DFT results

Q: What does DFT-r2SCAN give for triclinic BaZr4Si2 (P-1) (remark: the magnetic order is undecided)?
A: The highest magnetic moment on any atom is 0.29 Bohr magnetons, the μ_0M_s is 0.00 T and the spin polarization ratio at the Fermi energy (absolute value) is 1 %.

Q: What does DFT-r2SCAN give for BaSrZrS4 (P21/m) (on the lattice of BaSrTiS4)?
A: The calculated minimum direct energy gap is 2.684 eV.

Task: estimate the DFT-r2SCAN result for hcp Zn.
Answer: electron–phonon mass-enhancement parameter λ 0.46, Σλ_ν/λ for the three lowest phonon branches (ν = 1–3) 71 %, critical temperature for superconductivity 0.48 K, Tc (anisotropic) 0.65 K, Tc^McMillan 0.56 K and critical temperature Tc estimated with the Allen–Dynes equation 0.57 K
Experimentally, it has an electron–phonon coupling constant of 0.38 (hcp) and a superconducting temperature of 0.85 K (zero field).

Task: estimate the DFT-r2SCAN result for tetragonal CeOsSi3 (I4mm).
Answer: stiffness matrix element C11 218 GPa, stiffness matrix element C12 53.3 GPa, stiffness matrix element C13 81.9 GPa, stiffness matrix element C33 242 GPa, stiffness matrix element C44 68.7 GPa and stiffness matrix element C66 67.3 GPa

Q: What does DFT-r2SCAN give for trigonal K2TeF6 (P31c)?
A: The Bader volume averaged over K sites is 19.1 Å3, the Bader volume averaged over Te sites is 15.9 Å3 and the Bader volume averaged over F sites is 15.5 Å3.

Q: What does SCAN+rVV10 give for monoclinic CaZn2PBr3 (Pm)?
A: The calculated band-gap energy is 2.16 eV.

Task: estimate the DFT-r2SCAN result for triclinic HgSc(CO3)2 (P-1).
Answer: inverse volume compressibility 68.2 GPa

Task: estimate the HSE06+BSE result for trigonal AgSnGaF6 (P312).
Answer: electron–hole binding energy of the lowest direct excitonic state 1.777 eV

Task: estimate the DFT-r2SCAN result for rhombohedral Cd2InPaO6 (R3).
Answer: minimum In–O interatomic distance 2.15 Å, minimum Pa–O interatomic distance 2.17 Å and minimum Cd–O interatomic distance 2.22 Å

Q: What does DFT-r2SCAN give for B5NAs2Sb2 (R3m)?
A: The average DOS within approximately ±0.2 eV of the Fermi level is 0.053 states/eV per atom.

Q: What does r2SCAN+rVV10 with HSE06 band edges give for BiOCl on SnS?
A: The conduction band lineup (BiOCl measured from SnS) is -1.69 eV.

Q: What does r2SCAN+U give for cubic BiCu7O12 (Im-3)?
A: The calculated band-gap energy is 0.68 eV.